First-principles data

InRa2O3Cl (P4/nmm) / r2SCAN / elastic constant C11: 118 GPa / elastic constant C12: 69.0 GPa / elastic constant C13: 40.5 GPa / elastic constant C33: 86.2 GPa / elastic constant C44: 26.2 GPa / elastic constant C66: 60.2 GPa
LaLi3Se3 (R-3) / r2SCAN / elastic constant C15: -4.0 GPa
La4PTeS2 (P2/m) / r2SCAN+rVV10 / elastic constant C44: 61.4 GPa / elastic constant C55: 61.0 GPa / elastic constant C66: 43.9 GPa / elastic constant C15: -25.6 GPa / elastic constant C25: 25.6 GPa / elastic constant C35: 1.9 GPa
ordered Ba0.5Sr0.5PdZn (P-3m1) / r2SCAN / elastic constant C11: 88.5 GPa / elastic constant C12: 55.3 GPa / elastic constant C13: 33.8 GPa / elastic constant C33: 58.3 GPa / elastic constant C44: 23.5 GPa / elastic constant C14: 1.0 GPa
Al3AuY3 (C2/m) / r2SCAN / elastic constant C44: 59.4 GPa / elastic constant C55: 40.7 GPa / elastic constant C66: 43.4 GPa / elastic constant C15: -1.2 GPa / elastic constant C25: 3.5 GPa / elastic constant C35: 2.9 GPa
Pt5Ca2Si2 (P4/mmm) / r2SCAN / elastic constant C11: 213 GPa / elastic constant C12: 105 GPa / elastic constant C13: 109 GPa / elastic constant C33: 215 GPa / elastic constant C44: 80.4 GPa / elastic constant C66: 47.0 GPa
C5H12CuN2O4 (P-1) / r2SCAN+rVV10 / elastic constant C24: 1.9 GPa / elastic constant C25: 2.9 GPa / elastic constant C26: -1.6 GPa / elastic constant C34: 1.0 GPa / elastic constant C35: -2.5 GPa / elastic constant C36: 1.7 GPa
Pd4FeMn (Cmmm) / r2SCAN / elastic constant C11: 214 GPa / elastic constant C12: 144 GPa / elastic constant C13: 118 GPa / elastic constant C22: 210 GPa / elastic constant C23: 149 GPa / elastic constant C33: 217 GPa
CeLiP4O12 (C2/c) / r2SCAN+U / elastic constant C44: 36.8 GPa / elastic constant C55: 27.9 GPa / elastic constant C66: 24.3 GPa / elastic constant C15: 9.1 GPa / elastic constant C25: 4.2 GPa / elastic constant C35: 16.7 GPa
KMnC3N3 (P21/c) / r2SCAN / elastic constant C11: 38.6 GPa / elastic constant C12: 28.1 GPa / elastic constant C13: 8.8 GPa / elastic constant C22: 48.2 GPa / elastic constant C23: 9.0 GPa / elastic constant C33: 61.6 GPa
TiV2Te6 (P-1) / r2SCAN+rVV10 / elastic constant C44: 22.9 GPa / elastic constant C55: 11.0 GPa / elastic constant C66: 12.1 GPa / elastic constant C14: 0.8 GPa / elastic constant C15: -0.5 GPa / elastic constant C16: -0.6 GPa
Mn4YSi2 (Cmmm) / r2SCAN / elastic constant C44: 92.1 GPa / elastic constant C55: 79.2 GPa / elastic constant C66: 115 GPa
IrV12Ge3 (Pmmm) / r2SCAN / elastic constant C11: 340 GPa / elastic constant C12: 140 GPa / elastic constant C13: 150 GPa / elastic constant C22: 362 GPa / elastic constant C23: 125 GPa / elastic constant C33: 364 GPa
V5Se2S2 (C2/m) / r2SCAN / elastic constant C46: 1.4 GPa
La3NiGe2 (Pnma) / r2SCAN / elastic constant C11: 96.2 GPa / elastic constant C12: 40.3 GPa / elastic constant C13: 45.2 GPa / elastic constant C22: 108 GPa / elastic constant C23: 38.2 GPa / elastic constant C33: 64.1 GPa
C8H8Ag2N6O11Zn (P-1) / r2SCAN+rVV10 / elastic constant C45: 2.2 GPa / elastic constant C46: 3.0 GPa / elastic constant C56: -0.5 GPa
ordered SnTe0.5Se0.25S0.25 (P2/m) / r2SCAN+rVV10 / elastic constant C11: 90.4 GPa / elastic constant C12: 24.1 GPa / elastic constant C13: 38.0 GPa / elastic constant C22: 92.6 GPa / elastic constant C23: 40.8 GPa / elastic constant C33: 78.0 GPa
MnSO4F (P-1) / r2SCAN+U / elastic constant C11: 137 GPa / elastic constant C12: 28.4 GPa / elastic constant C13: 36.4 GPa / elastic constant C22: 80.1 GPa / elastic constant C23: 24.3 GPa / elastic constant C33: 110 GPa
Nb6Ta5Hf (Immm) / r2SCAN / elastic constant C44: 36.9 GPa / elastic constant C55: 50.9 GPa / elastic constant C66: 38.6 GPa
ZnGa6Sn (P-1) / r2SCAN / elastic constant C45: -1.5 GPa / elastic constant C46: -3.7 GPa / elastic constant C56: -3.8 GPa
Mn3F8 (Cc) / r2SCAN+U+rVV10 / elastic constant C44: 11.0 GPa / elastic constant C55: 11.9 GPa / elastic constant C66: 27.3 GPa / elastic constant C15: -0.4 GPa / elastic constant C25: -2.2 GPa / elastic constant C35: 1.2 GPa
r-BN (R3m) / r2SCAN+rVV10 and r2SCAN / elastic constant C11: 934 GPa / elastic constant C12: 204 GPa / elastic constant C13: -0.8 GPa / elastic constant C33: 38.3 GPa / elastic constant C44: 6.9 GPa / elastic constant C14: 4.0 GPa
CoPt3 (Cmmm) / r2SCAN / elastic constant C11: 380 GPa / elastic constant C12: 199 GPa / elastic constant C13: 145 GPa / elastic constant C22: 343 GPa / elastic constant C23: 203 GPa / elastic constant C33: 389 GPa
AuSr2Ba4 (C2/m) / r2SCAN / elastic constant C44: 8.9 GPa / elastic constant C55: 10.0 GPa / elastic constant C66: 7.1 GPa / elastic constant C15: -1.1 GPa / elastic constant C25: 0.0 GPa / elastic constant C35: 2.4 GPa
C18H38Cl4CrO4Zn2 (P-1) / r2SCAN+rVV10 / elastic constant C45: -1.3 GPa / elastic constant C46: -0.6 GPa / elastic constant C56: -0.4 GPa
Y3Sb2Te (Immm) / r2SCAN+rVV10 / elastic constant C11: 118 GPa / elastic constant C12: 17.6 GPa / elastic constant C13: 63.2 GPa / elastic constant C22: 169 GPa / elastic constant C23: 17.5 GPa / elastic constant C33: 117 GPa
ZrCoAu (Cmcm) / r2SCAN / elastic constant C44: 66.0 GPa / elastic constant C55: 85.3 GPa / elastic constant C66: 59.9 GPa
InCa2N (Cmcm) / r2SCAN / elastic constant C44: 46.2 GPa / elastic constant C55: 30.6 GPa / elastic constant C66: 23.9 GPa
Ca3SbO6 (R-3) / r2SCAN / elastic constant C15: 0.6 GPa
Sn4AuIr (P4/mmm) / r2SCAN / elastic constant C11: 131 GPa / elastic constant C12: 89.4 GPa / elastic constant C13: 75.5 GPa / elastic constant C33: 125 GPa / elastic constant C44: 25.3 GPa / elastic constant C66: 29.4 GPa
IrCaGe (P4/nmm) / r2SCAN / elastic constant C11: 187 GPa / elastic constant C12: 59.9 GPa / elastic constant C13: 49.7 GPa / elastic constant C33: 90.5 GPa / elastic constant C44: 41.3 GPa / elastic constant C66: 91.9 GPa
CaGa2(SeO3)4 (P-1) / r2SCAN / elastic constant C11: 151 GPa / elastic constant C12: 43.1 GPa / elastic constant C13: 44.5 GPa / elastic constant C22: 87.4 GPa / elastic constant C23: 43.5 GPa / elastic constant C33: 101 GPa